Computed values

crystal & space group & method & energy above the ground-state hull [meV atom⁻¹] & cohesive energy (E$_{coh}$) [eV/atom] & DOS at E$_F$ [per eV per atom] & unrenormalised electronic heat capacity coefficient [mJ/(mol K²)] & volumetric mass density [g/cm3] & formation energy with SOC [eV/atom] \\
\hline
Pt$_2$V$_3$Ti$_3$ & Pmm2 & r2SCAN & 6 & 5.53 & 0.54 & 10.24 & 9.67 & -0.613 \\